Computed values

Calculations on Zn₃Co₂Si (No. 227) with r2SCAN yield an energy above hull of 8 meV/atom, a cohesive energy of 3.29 eV/atom, a states at Fermi level of 0.26 per eV per atom, an unenhanced Sommerfeld coefficient of 3.72 mJ/(mol K²) and a density of 7.73 g/cm³.
Calculations on Sm₄Ge₃S₁₂ (No. 161) with r2SCAN yield a vibrational entropy (50 K) of 74 J/(mol K), a vibrational entropy (100 K) of 205 J/(mol K), a vibrational entropy (200 K) of 429 J/(mol K), a vibrational entropy (298 K) of 593 J/(mol K), a vibrational entropy (600 K) of 906 J/(mol K) and a vibrational entropy (1000 K) of 1144 J/(mol K).
Calculations on a-Ga₂O₃-In₂O₃-SnO₂-ZnO (molar ratio 22.2:16.7:33.3:27.8) with r2SCAN+rVV10 (remark: a learned potential made the glass) yield a vibrational entropy at 300 K of 2.50 k_B per atom and a zero-point energy of 65.7 meV/atom.
Calculations on Zn₆Au₆Ag (No. 191) with r2SCAN yield an energy above hull of 62 meV/atom, a cohesive energy of 2.63 eV/atom, a states at Fermi level of 0.27 per eV per atom, an unenhanced Sommerfeld coefficient of 8.3 mJ/(mol K²), a density of 13.25 g/cm³ and a formation energy with spin-orbit coupling of -0.155 eV/atom.
Calculations on ZnCa₂N₂ (No. 139) with r2SCAN yield an isochoric heat capacity (50 K) of 15.5 J/(mol K), an isochoric heat capacity (100 K) of 50.0 J/(mol K), an isochoric heat capacity (200 K) of 87.5 J/(mol K), an isochoric heat capacity (298 K) of 103.5 J/(mol K), an isochoric heat capacity (600 K) of 118.5 J/(mol K) and an isochoric heat capacity (1000 K) of 122.5 J/(mol K).
With PBEsol+DMFT, we obtain for WTiZr₂N₄ (No. 12) (-1.5% biaxial strain in the (100) plane) an electronic heat capacity coefficient γ of 5.400 mJ/(mol K²).
Calculations on aluminum nitride (AlN) with r2SCAN, harmonic yield a ratio of the lowest phonon gap's upper edge to its lower (1 if there is no gap) by r2SCAN of 1.07, a zero-point energy by r2SCAN of 98.9 meV per atom and a vibrational entropy at 298 K by r2SCAN of 19.8 J/(mol K). Experiment gives it a standard entropy of 20.17 J/(mol K) (298.15 K).
With r2SCAN+rVV10, we obtain for a-Zn₀.₆₉In₀.₃₁O₁.₁₅₅ (remark: a learned potential made the glass) a vibrational entropy at 300 K of 2.80 k_B per atom and a zero-point energy of 57.7 meV/atom.
Calculations on CuPt₄Pd₄ (No. 139) with r2SCAN yield an energy above hull of 26 meV/atom, a cohesive energy of 4.83 eV/atom, a states at Fermi level of 1.44 per eV per atom, an unenhanced Sommerfeld coefficient of 30.51 mJ/(mol K²), a density of 15.89 g/cm³ and a formation energy with spin-orbit coupling of -0.053 eV/atom.
With r2SCAN+rVV10, we obtain for CaLa2SnN (P4/mmm) an energy above hull of 11 meV/atom, a cohesive energy of 4.97 eV/atom, a states at Fermi level of 0.44 per eV per atom, an unenhanced Sommerfeld coefficient of 5.15 mJ/(mol K²), a density of 5.90 g/cm³ and a formation energy with spin-orbit coupling of -1.180 eV/atom.
With PET-OMAD-S (machine-learned potential), we obtain for Al₃GaN₄ (No. 121) a lowest optical phonon at the zone centre (negative if imaginary) of 249.6 cm⁻¹, a mean linear thermal expansion coefficient at 300 K of 3.227 10⁻⁶/K, a mean Grüneisen parameter at 300 K of 0.744, a heat capacity at constant pressure at 300 K of 128.72 J/(mol K) and an entropy at 298.15 K of 97.92 J/(mol K).
With r2SCAN, we obtain for ZrYSr₂O₆ (No. 14) an isochoric heat capacity (50 K) of 51 J/(mol K), an isochoric heat capacity (100 K) of 117 J/(mol K), an isochoric heat capacity (200 K) of 186 J/(mol K), an isochoric heat capacity (298 K) of 214 J/(mol K), an isochoric heat capacity (600 K) of 239 J/(mol K) and an isochoric heat capacity (1000 K) of 246 J/(mol K).
With r2SCAN, we obtain for Al₆Hf₆N (No. 227) a vibrational entropy (50 K) of 29 J/(mol K), a vibrational entropy (100 K) of 107 J/(mol K), a vibrational entropy (200 K) of 254 J/(mol K), a vibrational entropy (298 K) of 364 J/(mol K), a vibrational entropy (600 K) of 576 J/(mol K) and a vibrational entropy (1000 K) of 738 J/(mol K).
With r2SCAN+rVV10, harmonic, at constant volume, we obtain for Al₂GaTe₃ (No. 12) a harmonic heat capacity at 298 K by r2SCAN of 139.2 J/(mol K).
Calculations on Pd4Pt5Zn (P4/mmm) with r2SCAN yield an energy above hull of 27 meV/atom, a cohesive energy of 4.78 eV/atom, a states at Fermi level of 1.44 per eV per atom, an unenhanced Sommerfeld coefficient of 34.0 mJ/(mol K²), a density of 16.36 g/cm³ and a formation energy with spin-orbit coupling of -0.152 eV/atom.
Calculations on Pt₂Pd₄La₂Si (No. 139) with r2SCAN yield an energy above hull of 35 meV/atom, a cohesive energy of 5.43 eV/atom, a states at Fermi level of 0.37 per eV per atom, an unenhanced Sommerfeld coefficient of 7.92 mJ/(mol K²), a density of 10.96 g/cm³ and a formation energy with spin-orbit coupling of -0.934 eV/atom.
With r2SCAN+U, we obtain for SrNi2F6 (P-31m) an isochoric heat capacity (50 K) of 38.7 J/(mol K), an isochoric heat capacity (100 K) of 94.5 J/(mol K), an isochoric heat capacity (200 K) of 164.7 J/(mol K), an isochoric heat capacity (298 K) of 192.6 J/(mol K), an isochoric heat capacity (600 K) of 216.0 J/(mol K) and an isochoric heat capacity (1000 K) of 221.4 J/(mol K).
Calculations on NiIr3B3 (R-3) with r2SCAN yield an energy above hull of 50 meV/atom, a cohesive energy of 6.59 eV/atom, a states at Fermi level of 0.38 per eV per atom, an unenhanced Sommerfeld coefficient of 6.30 mJ/(mol K²), a density of 14.46 g/cm³ and a formation energy with spin-orbit coupling of -0.198 eV/atom.
With r2SCAN, we obtain for Ti2IrPdGa2 (P-6m2) an energy above hull of 48 meV/atom, a cohesive energy of 5.12 eV/atom, a states at Fermi level of 0.68 per eV per atom, an unenhanced Sommerfeld coefficient of 9.66 mJ/(mol K²), a density of 9.87 g/cm³ and a formation energy with spin-orbit coupling of -0.736 eV/atom.
With PBEsol+DMFT, we obtain for WCoSb₂ (No. 194) an electronic heat capacity coefficient γ of 6.748 mJ/(mol K²).
With r2SCAN, we obtain for K2Ni2USe4 (P-1) an energy above hull of 43 meV/atom, a cohesive energy of 4.08 eV/atom, a states at Fermi level of 0.26 per eV per atom, an unenhanced Sommerfeld coefficient of 5.49 mJ/(mol K²), a density of 5.62 g/cm³ and a formation energy with spin-orbit coupling of -1.129 eV/atom.
Calculations on PdRu₇ (No. 229) with PBEsol+DMFT yield an electronic heat capacity coefficient γ of 53.864 mJ/(mol K²).
Calculations on Zr₃Te (No. 123) with r2SCAN yield an energy above hull of 100 meV/atom, a cohesive energy of 5.31 eV/atom, a states at Fermi level of 0.72 per eV per atom, an unenhanced Sommerfeld coefficient of 6.76 mJ/(mol K²), a density of 7.39 g/cm³ and a formation energy with spin-orbit coupling of -0.472 eV/atom.
Calculations on Ti₂HfC (No. 65) with PBEsol+DMFT yield an electronic heat capacity coefficient γ of 8.440 mJ/(mol K²).
Calculations on ZnNi₉Co₂ (No. 123) with r2SCAN yield an energy above hull of 12 meV/atom, a cohesive energy of 4.44 eV/atom, a states at Fermi level of 0.75 per eV per atom, an unenhanced Sommerfeld coefficient of 21.1 mJ/(mol K²) and a density of 9.17 g/cm³.
Calculations on G-phase Co₁₆Ta₆Ge₇ with r2SCAN yield an energy above hull of 94 meV/atom, a cohesive energy of 5.40 eV/atom, a states at Fermi level of 0.54 per eV per atom, an unenhanced Sommerfeld coefficient of 37.1 mJ/(mol K²), a density of 11.61 g/cm³ and a formation energy with spin-orbit coupling of -0.209 eV/atom.
With PBEsol+DMFT, we obtain for Mn₃Ge (No. 194) (at 4 GPa) an electronic heat capacity coefficient γ of 68.60 mJ/(mol K²). In the lab, Mn3Ge (phase not stated) at ambient pressure shows a Sommerfeld coefficient of 22.48 mJ/(mol K²) (single crystal, fit over 2-15 K, low-temperature specific heat).
With r2SCAN, we obtain for RuGdO₄ (No. 15) an isochoric heat capacity (50 K) of 17.4 J/(mol K), an isochoric heat capacity (100 K) of 47.4 J/(mol K), an isochoric heat capacity (200 K) of 91.8 J/(mol K), an isochoric heat capacity (298 K) of 115.2 J/(mol K), an isochoric heat capacity (600 K) of 139.2 J/(mol K) and an isochoric heat capacity (1000 K) of 145.8 J/(mol K).
With PBEsol+DMFT, we obtain for GaMn₂Ti (No. 225) (-2.4% biaxial strain in the (001) plane) an electronic heat capacity coefficient γ of 60.08 mJ/(mol K²).
With r2SCAN+rVV10, harmonic, we obtain for AuAgCs₂ (No. 225) (element: Ag) a ratio of the lowest phonon gap's upper edge to its lower (1 if there is no gap) by r2SCAN of 1, a zero-point energy by r2SCAN of 8.8 meV per atom, a vibrational entropy at 298 K by r2SCAN of 256.4 J/(mol K), a mean frequency of Ag's vibrations by r2SCAN of 47 cm⁻¹, a mean force constant of Ag by r2SCAN of 16 N/m and a root-mean-square displacement of Ag along one axis at 0 K by r2SCAN of 0.0638 Å.
Calculations on PdRh₂Sc₃ (No. 123) with r2SCAN yield an energy above hull of 6 meV/atom, a cohesive energy of 5.52 eV/atom, a states at Fermi level of 0.41 per eV per atom, an unenhanced Sommerfeld coefficient of 5.76 mJ/(mol K²) and a density of 7.28 g/cm³.
With r2SCAN, we obtain for LaPdAgGe2 (I-4m2) an energy above hull of 19 meV/atom, a cohesive energy of 4.42 eV/atom, a states at Fermi level of 0.36 per eV per atom, an unenhanced Sommerfeld coefficient of 4.30 mJ/(mol K²) and a density of 8.23 g/cm³.